DFT results

When Rb2ZnSnTe4 [I-42m] is calculated with HSE06, the calculated band gap is 1.6 eV.

We ran r2SCAN shifted to the HSE06 gap on LiPb2IO6 [C2/m] and found that its long-wavelength index of refraction is 2.19, its high-frequency relative permittivity is 4.80, its optical constant n at 589 nm is 2.25, its birefringence Δn at long wavelengths is 0.011, its birefringence value (Δn) at λ = 589 nm is 0.012 and its Abbe's number is 26.

We ran r2SCAN+rVV10 shifted to the HSE06 gap on C7H15N3O6 [P1] and found that its threshold energy for direct absorption of 1 per micrometer is 6.34 eV, its calculated onset energy in excess of the band gap E_g is 0.03 eV, its threshold energy for direct absorption of 10 per micrometer is 6.51 eV, its direct contribution to the absorption coefficient at 589 nm is 0.00 per μm and its maximum theoretical PV efficiency for a 0.5-micrometer-thick absorber (direct absorption only) is 0.0 %.

We ran HSE06 on Ba1 Lu2 Te4 [No. 62] and found that its calculated band gap is 1.4 eV.

When a Ru_Fe center in Fe1 Nb1 Se2 [No. 14] (1 out of 8) is calculated with HSE06+D3(BJ), the cell spin magnetic moment is 15.03 Bohr magnetons and the largest atomic spin magnetic moment is 3.188 Bohr magnetons.

When magnesium sulfite (MgSO₃) [No. 14] is calculated with r2SCAN shifted to the HSE06 gap, the long-wavelength index of refraction is 1.70, the high-frequency relative permittivity is 2.88, the optical constant n at 589 nm is 1.72, the birefringence Δn at long wavelengths is 0.102, the birefringence value (Δn) at λ = 589 nm is 0.109 and the Abbe's number is 55.

We ran r2SCAN+rVV10 and r2SCAN on Al2 Mg1 Se1 Te3 [No. 1] and found that its maximum longitudinal piezoelectric modulus e is 0.17 C/m², its maximum d_33 over all directions is 3.6 pC/N, its highest piezoelectric d constant for shear deformation is 7.1 pC/N, its magnitude of the hydrostatic piezoelectric coefficient d_h is 0.3 pC/N, its highest longitudinal piezoelectric coefficient g is 49.2 mV m/N and its maximum thickness-mode electromechanical coupling coefficient k_t² is 0.6 %.

We ran r2SCAN with HSE06 band edges on a V_S center in Cu2 S2 Si1 Te2 Zn1 [No. 5] (in the growth limit that most favours this defect) and found that its defect formation enthalpy with the Fermi energy at midgap is 1.67 eV.